Computed values

When trigonal Sc3B [P-3m1] is calculated with r²SCAN (remark: the magnetic order is undecided), the largest local moment is 0.62 μ_B, the magnetization is 0.10 T, the modulus of the electron spin polarization P(E_F) is 6 % and the ferromagnetic stabilization energy relative to the lowest competing magnetic order is -2 meV per magnetic atom.

We ran revTPSS, Reuss's bound, as under hydrostatic pressure on xenotime TbPO4 and found that its bulk modulus is 137 GPa.